In2BiPO8 in Immm by r²SCAN -> heat of formation -1.5 eV/atom
YO in R-3m by SevenNet-0 (machine-learned potential) -> heat of formation -2.9 eV/atom
NaUSiO5 in C2/c by r2SCAN+U -> heat of formation -3.1 eV/atom
CuAlS2 in P-4m2 by r²SCAN -> heat of formation -1.0 eV/atom
delafossite CuGaO2 in R-3m by r2SCAN+D3 -> heat of formation -1.5 eV/atom
AgAlSeS in I2_12_12_1 by vdW-DF-cx -> heat of formation -0.7 eV/atom
Hf6NO in R-3 by TM (remark: doubtful: it includes the strain energy of another functional's geometry) -> heat of formation -1.2 eV/atom
VMo in Fd-3m by SCAN (remark: doubtful: it includes the strain energy of another functional's geometry) -> heat of formation -0.1 eV/atom
HfZr5Al2N2 in Amm2 by MS-PBEl -> heat of formation -1.0 eV/atom
Ca3In2Ge3O12 in Ia-3d by HSE06 -> heat of formation -2.3 eV/atom
CH8N4O4S in P-1 by r2SCAN+rVV10 -> heat of formation -0.7 eV/atom
Mg2Zn8Se2Te5S3 in Pm by HSE06 (remark: doubtful: it includes the strain energy of another functional's geometry) -> heat of formation -0.8 eV/atom
InTaO4 in Cmmm by PBEsol -> heat of formation -2.4 eV/atom
CaMgRh2Si2 in P-3m1 by PET-OMat-S (machine-learned potential) -> heat of formation -0.7 eV/atom
Ga3NSb2 in P3m1 by r²SCAN -> heat of formation 0.1 eV/atom
β-ZrNCl by r2SCAN+rVV10 -> heat of formation -2.2 eV/atom